Calculated properties

r2SCAN+rVV10 run on UCaAs2 (space group R-3m, No. 166) finished: distance to the next valence band of its spin = 0.00 eV
r2SCAN+rVV10 run on Np2CeK3S6 (space group C2/m, No. 12) finished: distance to the next valence band of its spin = 0.25 eV, distance to the valence top of the other spin = 2.32 eV